Simulation summary

Q: What does r2SCAN+U give for monoclinic MoLaF6 (space group C2/m)?
A: The theoretical direct gap Eg^dir is 3.88 eV.

Task: estimate the r2SCAN meta-GGA result for orthorhombic Zn6ZrY5 (space group Cmmm) (remark: metallic, and in good metals electrons carry most of the heat).
Answer: ratio of bulk modulus to shear modulus 1.89, longitudinal wave velocity 4.54 km/s, speed of sound (transverse waves) 2.53 km/s, Debye sound velocity vD 2.81 km/s, Debye temperature (ΘD) 300 K and glass limit of κ_lat 0.68 W m-1 K-1

Task: estimate the r2SCAN meta-GGA result for rhombohedral NpSc3Na4S8 (space group R-3m).
Answer: energy above the convex hull 20 meV/atom, atomisation energy per atom 4.75 eV/atom, mass per unit volume 3.54 g cm⁻³ and ΔEf with SOC -1.951 eV/atom

Task: estimate the r2SCAN+rVV10 result for amorphous Hf53Al39Ti8 oxide (remark: a learned potential made the glass).
Answer: ε∞ 3.96 and static permittivity εs 17.2

Q: What does r2SCAN+U give for rhombohedral Ni2CoFe3P6O24 (space group R3)?
A: The mass per unit volume is 3.55 g cm⁻³.

Task: estimate the r2SCAN+D3(BJ) result for neutral Sn_{i} in tetragonal SnY2CaN (space group P4/mmm) (30 atoms per supercell, pure elements as reference).
Answer: formation enthalpy 2.10 eV

Task: estimate the r2SCAN meta-GGA result for trigonal ordered Mg0.5Zn0.5S (space group P3m1).
Answer: one-dimensional r.m.s. amplitude of vibration of magnesium atoms at 298 K 0.109 Å, one-dimensional r.m.s. amplitude of vibration of zinc atoms at 298 K 0.109 Å and one-dimensional r.m.s. amplitude of vibration of sulfur atoms at 298 K 0.099 Å

Task: estimate the r2SCAN+U and HSE06 result for monoclinic MoInCa2O6 (space group P21/c).
Answer: highest longitudinal-optic (LO) polar mode frequency 760 cm^-1

Task: estimate the HSE06 hybrid DFT result for the (10-10) surface of SrIrTeO6 (space group P312) (ending in Te over 2 O, from the bulk band edges).
Answer: surface EA 4.30 eV

Task: estimate the r2SCAN meta-GGA result for amorphous Si0.91Sc0.09O1.146N0.539 (remark: a learned potential made the glass).
Answer: formation energy -2.282 eV/atom

Task: estimate the r2SCAN meta-GGA result for a (10-10)-oriented AlV2C MAX phase surface (space group P63/mmc).
Answer: vacuum work function 4.31 eV

Task: estimate the DFT (PBEsol) result for tetragonal MnMg3N2O (space group P4/mmm).
Answer: lowest optical phonon frequency at Γ (imaginary shown as negative) 190.4 cm^-1

Q: What does HSE06 hybrid DFT give for CaTi2S4 (space group P-1)?
A: The theoretical energy band gap is 1.05 eV.

Task: estimate the r2SCAN meta-GGA result for Pd5Ag5Au2 (space group C2/m).
Answer: ⟨ε2^inter⟩ (800–2500 nm) 27

Q: What does r2SCAN+U give for tetragonal FeLaSrO4 (space group I4mm)?
A: The bulk elastic modulus is 151 GPa.

Task: estimate the r2SCAN meta-GGA result for Cu2O3 (space group Cmmm).
Answer: average phonon frequency of the Cu atoms 252 cm^-1 and average phonon frequency of the O atoms 436 cm^-1

Q: What does PET-OMAD-S (machine-learned potential) give for orthorhombic Zn2Hg2BeS5 (space group C2221)?
A: The heat of formation is -0.60 eV/atom.

Q: What does r2SCAN meta-GGA give for La2YAl2 (space group Immm)?
A: The average Bader volume per La atom is 26.9 Å3, the average Bader volume per Y atom is 22.5 Å3 and the average Bader volume per Al atom is 33.0 Å3.

Q: What does HSE06 hybrid DFT give for Tl3Fe2Cl9 (space group P-3m1)?
A: The theoretical direct gap Eg^dir is 2.81 eV and the theoretical band gap including spin-orbit coupling is 2.72 eV.

Q: What does r2SCAN meta-GGA give for orthorhombic Au7Pd2Mg2 (space group Immm)?
A: The perceptual lightness L* is 80, the CIE a* is 3, the yellowness (b*) is 3 and the metric chroma C*ab is 4.

Q: What does r2SCAN meta-GGA give for Ba4Sb2O9 (space group P63/mmc)?
A: The effective hole mass parallel to the ab plane is 4.1 m_0.

Task: estimate the r2SCAN meta-GGA result for Sc3PbB (space group Pm-3m).
Answer: theoretical band gap including spin-orbit coupling 0.00 eV

Task: estimate the r2SCAN+U+rVV10 result for tetragonal CrTlBr2F (space group P4/mmm).
Answer: average Bader volume per Tl atom 28.6 Å3, average Bader volume per Cr atom 11.6 Å3, average Bader volume per Br atom 31.3 Å3 and average Bader volume per F atom 14.6 Å3

Task: estimate the HSE06 hybrid DFT result for YCrS3 (space group Pnma).
Answer: theoretical direct gap Eg^dir 1.34 eV

Task: estimate the r2SCAN+rVV10 result for cubic Ti2ZnBaN4 (space group P213).
Answer: heat of formation -1.32 eV/atom

Task: estimate the r2SCAN+U result for rhombohedral MnZnK2Cl6 (space group R-3).
Answer: theoretical direct gap Eg^dir 3.04 eV

Task: estimate the GFN1-xTB (tight binding) result for hexagonal BN (space group P-6m2) (+1% uniaxial deformation along [1-100]).
Answer: E_strained − E_unstrained 2.200 meV/atom and uniaxial stress (tension positive) 7.561 GPa

Task: estimate the r2SCAN+rVV10 result for triclinic C32H30Fe2N4O2 (space group P-1).
Answer: average electron effective mass 14.00 m_0

Q: What does r2SCAN meta-GGA give for monoclinic Ni7Hf3As4 (space group C2/m)?
A: The ε2 at 0.5 eV excluding the intraband (Drude) term is 52, the ε2 at 0.75 eV excluding the intraband (Drude) term is 35, the ε2 at 1 eV excluding the intraband (Drude) term is 27, the ε2 at 1.25 eV excluding the intraband (Drude) term is 26, the ε2 at 1.5 eV excluding the intraband (Drude) term is 24 and the ε2 at 2 eV excluding the intraband (Drude) term is 20.

Q: What does r2SCAN+rVV10 give for Cs5IBr4 (space group I4/mmm)?
A: The energy above the convex hull is 51 meV/atom, the atomisation energy per atom is 3.08 eV/atom, the mass per unit volume is 3.75 g cm⁻³ and the ΔEf with SOC is -1.953 eV/atom.

Task: estimate the r2SCAN meta-GGA result for orthorhombic IrRuNiV (space group Pmmm).
Answer: R(450 nm) 68 %, R(550 nm) 72 %, R(633 nm) 72 % and R(650 nm) 72 %

Task: estimate the r2SCAN meta-GGA result for orthorhombic Al4Pd4La3 (space group Immm).
Answer: density of states at the Fermi level 0.44 per eV per atom